DFT results

When LaNi8P2 (C2/m) is calculated with r2SCAN meta-GGA, the imaginary dielectric function ε2 (interband only) at 0.5 eV is 82, the imaginary dielectric function ε2 (interband only) at 0.75 eV is 56, the imaginary dielectric function ε2 (interband only) at 1 eV is 44, the imaginary dielectric function ε2 (interband only) at 1.25 eV is 35, the imaginary dielectric function ε2 (interband only) at 1.5 eV is 28 and the imaginary dielectric function ε2 (interband only) at 2 eV is 19.

When K substituting for Sr in orthorhombic SrSnO3 (Pnma) (1 in 8) is calculated with HSE06 hybrid DFT, the ΔE_sub is 5.88 eV.